With r2SCAN meta-GGA, we obtain for AlSr3SbO7 in I4mm, tetragonal (remark: signs depend on the cell's orientation) a piezoelectric coefficient e15 of -0.40 C m⁻², a piezoelectric coefficient e31 of -0.04 C m⁻² and a piezoelectric coefficient e33 of -1.90 C m⁻².
Calculations on H5BNCl in Cmc21, orthorhombic with r2SCAN+rVV10 yield an energy above hull (E_hull) of 25 meV per atom, an atomization energy per atom of 3.56 eV atom⁻¹ and a density of 1.39 g/cm³.